DFT results

We ran LAK on a neutral interstitial H atom in orthorhombic distrontium silicide (Sr-rich environment, 24 atoms per supercell) (remark: doubtful: it includes the strain energy of another functional's geometry) and found that its defect formation energy is 0.44 eV. We ran r²SCAN + spin-orbit coupling on holes in CaScO(BO$_{3}$) (Pnma) and found that its maximum PF/τ at 300 K is 6.8 ×10¹⁰ W/(m K² s), its maximum PF/τ at 600 K is 11 ×10¹⁰ W/(m K² s) and its maximum PF/τ at 900 K is 14 ×10¹⁰ W/(m K² s). When HfTi$_{2}$Fe$_{3}$IrRh$_{2}$Ga$_{3}$ (Cm) is calculated with r2SCAN, the average distance d$_{avg}$ from Rh to the 14 nearest atoms is 2.773 Å and the average distance d$_{avg}$ from Ir to the 14 nearest atoms is 2.768 Å. When LiV3O6 (P1) is calculated with r²SCAN+U, the effective mass of holes in a direction inclined at 11° to [1$\bar{1}$1] is 4.0 m_0, the effective mass of holes in a direction inclined at 14° to [110] is 13 m_0 and the effective mass of holes in a direction inclined at 10° to [1$\bar{1}$$\bar{1}$] is 30 m_0. We ran r2SCAN on NaYbP2S6 (P-1) and found that its ε″ (interband, 0.5 eV) is 3.9, its ε″ (interband, 0.75 eV) is 2.2, its ε″ (interband, 1 eV) is 1.6, its ε″ (interband, 1.25 eV) is 1.1, its ε″ (interband, 1.5 eV) is 0.69 and its ε″ (interband, 2 eV) is 0.31. We ran PBEsol on AuAsO$_{2}$ (P2$_{1}$/m) ((001) in-plane biaxial strain of -0.8%) and found that its lowest optical phonon frequency at Γ (imaginary shown as negative) is 54.86 cm-1, its orientationally averaged electronic relative permittivity ε$_{r}$,∞ is 8.322 and its direction-averaged n(0) is 2.885. When the TiSi(110) [Pnma]/KBiS$_{2}$(10$\bar{1}$4) [R$\bar{3}$m] interface is calculated with r²SCAN+rVV10 (remark: this method failed a lab check: work of separation), the work of separation is 1.25 J m-2. When Ga$_{3}$InAlN$_{5}$ (R3m) is calculated with LDA, the cell volume per atom is 9.7 Å3/atom. We ran HSE06 on LaFeCo$_{2}$ (R$\bar{3}$m) and found that its lowest optical phonon frequency at Γ (imaginary shown as negative) is 63.71 cm-1. When La$_{3}$Nb$_{2}$N$_{5}$Se$_{2}$ (I4/mmm) is calculated with r²SCAN + spin-orbit coupling, the band gap E$_{g}$ including spin-orbit coupling (r2SCAN) is 0.00 eV. When C$_{8}$H$_{20}$Br$_{2}$N$_{2}$ (P2$_{1}$/c) is calculated with r²SCAN+rVV10, the ΔE(VB1–VB2) is 0.00 eV. We ran r²SCAN+D3(BJ) on AgF2H (P63/mmc) (+1.5% shear strain between [1-100] and [0001]) and found that its lowest optical phonon frequency at Γ (imaginary shown as negative) is 11.87 cm-1, its orientationally averaged electronic relative permittivity ε$_{r}$,∞ is 2.319 and its direction-averaged n(0) is 1.523. When Ba$_{2}$ScBiO$_{6}$ (R$\bar{3}$) (fixed Pb$_{2}$ScBiO$_{6}$ cell) is calculated with WC, the effective mass of electrons is 0.52 m_0. We ran HSE06 on CdAlBiTe (R3m) and found that its calculated direct band gap is 0.65 eV and its calculated band gap including spin-orbit coupling is 0.09 eV. When HoAu$_{2}$Si$_{2}$ (I4/mmm) is calculated with r2SCAN, the ε″ (interband, 3 eV) is 18 and the ε″ (interband, 5 eV) is 7.2. When Hf(SeO$_{3}$)$_{2}$ (hafnium selenite) (R3) is calculated with HSE06, the calculated direct band gap is 5.74 eV, the calculated band gap including spin-orbit coupling is 5.14 eV and the calculated lowest direct bandgap including spin-orbit interaction is 5.62 eV.